Simulation summary

compound	space group	method	nearest-neighbour Ti–Ga distance [Å]	NN Ga–Ga separation [Å]	nearest-neighbour Ti–Zn distance [Å]
tetragonal Ga11Ti4Zn	P4mm	r²SCAN	2.70	2.71	2.71